Simulation summary

LiHoMgWN4 [Pc]
functional: r2SCAN, harmonic, at constant volume
r2SCAN harmonic phonon heat capacity at 298 K: 145.6 J/(mol K)

Ba₅V₅O₁₄ [P1, triclinic]
functional: r2SCAN+U
energy above the convex hull: 29 meV atom⁻¹
DOS(EF): 0.04 per eV per atom
γ_band: 2.4 mJ/(mol K²)
ρ_calc: 5.71 g/cm^3

Na2CrSb2S6 [C2/m]
functional: r2SCAN meta-GGA
energy above the convex hull: 58 meV atom⁻¹
cohesive energy: 3.36 eV atom⁻¹
DOS(EF): 0.30 per eV per atom
γ_band: 7.8 mJ/(mol K²)
ρ_calc: 3.59 g/cm^3
E_form (SOC): -0.764 eV atom⁻¹

Pd₆AgAs [C2/m, monoclinic]
functional: r2SCAN meta-GGA
energy above the convex hull: 57 meV atom⁻¹
cohesive energy: 3.96 eV atom⁻¹
DOS(EF): 0.52 per eV per atom
γ_band: 9.76 mJ/(mol K²)
ρ_calc: 11.08 g/cm^3

Ag₂Au₂Zn₃ [C2/m, monoclinic]
functional: r2SCAN meta-GGA
energy above the convex hull: 25 meV atom⁻¹
cohesive energy: 2.57 eV atom⁻¹
DOS(EF): 0.26 per eV per atom
γ_band: 4.27 mJ/(mol K²)
ρ_calc: 11.97 g/cm^3
E_form (SOC): -0.145 eV atom⁻¹

LiMn₅I₁₂ [C2/m, monoclinic]
functional: r2SCAN+U+rVV10
energy above the convex hull: 21 meV atom⁻¹
DOS(EF): 0.44 per eV per atom
γ_band: 18.5 mJ/(mol K²)
ρ_calc: 4.98 g/cm^3
E_form (SOC): -0.825 eV atom⁻¹

CoNbO4 [C2/m]
functional: r2SCAN+U
phonon entropy Sph(50 K): 3.0 J/(mol K)
phonon entropy Sph(100 K): 15.6 J/(mol K)
phonon entropy Sph(200 K): 53.4 J/(mol K)
phonon entropy Sph(298 K): 90.0 J/(mol K)
phonon entropy Sph(600 K): 175.2 J/(mol K)
phonon entropy Sph(1000 K): 247.2 J/(mol K)

amorphous Al55Hf45 oxynitride with 42% N
functional: r2SCAN+rVV10
remark: a learned potential made the glass
S_vib at T = 300 K: 2.01 k_B per atom
ZPVE: 80.2 meV atom⁻¹

Y3NiAl3Ge2 [P-62m]
functional: r2SCAN meta-GGA
energy above the convex hull: 0.0 meV atom⁻¹
cohesive energy: 4.76 eV atom⁻¹
DOS(EF): 0.46 per eV per atom
γ_band: 9.81 mJ/(mol K²)
ρ_calc: 5.28 g/cm^3

SmPdAl [Pnma, orthorhombic]
functional: r2SCAN meta-GGA
energy above the convex hull: 0.0 meV atom⁻¹
DOS(EF): 0.47 per eV per atom
γ_band: 3.30 mJ/(mol K²)
ρ_calc: 7.65 g/cm^3

Ca₃Pd₇Si₄ [C2/m, monoclinic]
functional: r2SCAN meta-GGA
energy above the convex hull: 42 meV atom⁻¹
cohesive energy: 4.62 eV atom⁻¹
DOS(EF): 0.43 per eV per atom
γ_band: 14.3 mJ/(mol K²)
ρ_calc: 6.77 g/cm^3

amorphous Si77B18C5 at 2.479 g/cm³
functional: r2SCAN+rVV10
remark: a learned potential made the glass
S_vib at T = 300 K: 2.20 k_B per atom
ZPVE: 70.0 meV atom⁻¹

9R metallic lithium (Li)
functional: r2SCAN meta-GGA
energy above the convex hull: 0.0 meV atom⁻¹
cohesive energy: 1.58 eV atom⁻¹
DOS(EF): 0.46 per eV per atom
γ_band: 1.09 mJ/(mol K²)
ρ_calc: 0.55 g/cm^3
experimental value: Li (bcc, Im-3m): cohesive energy 38 kcal/mol, Sommerfeld coefficient 1.63 mJ/(mol K²), density 0.53 g/cm³ (298 K)

BeIn₂S₄ [I-42m, tetragonal]
functional: r2SCAN meta-GGA
Cv (T = 50 K): 41.3 J/(mol K)
Cv (T = 100 K): 81.2 J/(mol K)
Cv (T = 200 K): 130.9 J/(mol K)
Cv (T = 298 K): 150.5 J/(mol K)
Cv (T = 600 K): 168.0 J/(mol K)
Cv (T = 1000 K): 172.2 J/(mol K)

BaMg₂As₂ [C2/m, monoclinic]
functional: DFT (PBEsol)
mean linear expansion coefficient α at 300 K: 12.90 ×10⁻⁶ K⁻¹
Grüneisen parameter at 300 K: 1.286
isobaric heat capacity Cp at T = 300 K: 119.30 J/(mol K)
entropy at 298.15 K: 172.05 J/(mol K)

Hf-Al-Zr-Ti-O glass (cation ratio Hf:Al:Zr:Ti = 60:19:16:5)
functional: r2SCAN+rVV10
remark: a learned potential made the glass
S_vib at T = 300 K: 2.26 k_B per atom
ZPVE: 71.9 meV atom⁻¹

BaIr₄Ge₆ [Fmm2, orthorhombic]
functional: r2SCAN meta-GGA
energy above the convex hull: 58 meV atom⁻¹
cohesive energy: 5.30 eV atom⁻¹
DOS(EF): 0.15 per eV per atom
γ_band: 3.8 mJ/(mol K²)
ρ_calc: 10.86 g/cm^3
E_form (SOC): -0.396 eV atom⁻¹

A-type europium sesquioxide (Eu2O3)
functional: r2SCAN meta-GGA
phonon entropy Sph(50 K): 12.0 J/(mol K)
phonon entropy Sph(100 K): 37.0 J/(mol K)
phonon entropy Sph(200 K): 87.0 J/(mol K)
phonon entropy Sph(298 K): 126.5 J/(mol K)
phonon entropy Sph(600 K): 206.5 J/(mol K)
phonon entropy Sph(1000 K): 268.5 J/(mol K)
experimental value: Eu2O3 (cubic, Ia-3): standard entropy 140.2 J/(mol K) (298.15 K)

VW₂S₆ [Cm, monoclinic], at the lattice parameters of TaW₂S₆
functional: PBEsol+DMFT
Sommerfeld constant: 11.655 mJ/(mol K²)

LaAuGa6 [P4/mmm]
functional: r2SCAN meta-GGA
energy above the convex hull: 0.0 meV atom⁻¹
cohesive energy: 3.52 eV atom⁻¹
DOS(EF): 0.22 per eV per atom
γ_band: 4.08 mJ/(mol K²)
ρ_calc: 7.95 g/cm^3
E_form (SOC): -0.484 eV atom⁻¹

ZnInAsSe [R3m, rhombohedral]
functional: r2SCAN+rVV10
phonon entropy Sph(50 K): 24.4 J/(mol K)
phonon entropy Sph(100 K): 60.4 J/(mol K)
phonon entropy Sph(200 K): 116.0 J/(mol K)
phonon entropy Sph(298 K): 152.8 J/(mol K)
phonon entropy Sph(600 K): 220.8 J/(mol K)
phonon entropy Sph(1000 K): 271.2 J/(mol K)

SrGe₂O₅ [Cmce, orthorhombic]
functional: r2SCAN meta-GGA
Cv (T = 50 K): 23.2 J/(mol K)
Cv (T = 100 K): 60.0 J/(mol K)
Cv (T = 200 K): 114.4 J/(mol K)
Cv (T = 298 K): 146.4 J/(mol K)
Cv (T = 600 K): 182.4 J/(mol K)
Cv (T = 1000 K): 192.8 J/(mol K)

Ti3Ni4Bi2Sb2 [I-42m]
functional: r2SCAN meta-GGA
phonon entropy Sph(50 K): 31 J/(mol K)
phonon entropy Sph(100 K): 107 J/(mol K)
phonon entropy Sph(200 K): 245 J/(mol K)
phonon entropy Sph(298 K): 344 J/(mol K)
phonon entropy Sph(600 K): 528 J/(mol K)
phonon entropy Sph(1000 K): 667 J/(mol K)

yttrium orthoborate (YBO₃) [R-3c, rhombohedral]
functional: r2SCAN meta-GGA
Cv (T = 50 K): 13.0 J/(mol K)
Cv (T = 100 K): 35.0 J/(mol K)
Cv (T = 200 K): 64.0 J/(mol K)
Cv (T = 298 K): 81.0 J/(mol K)
Cv (T = 600 K): 106.5 J/(mol K)
Cv (T = 1000 K): 117.0 J/(mol K)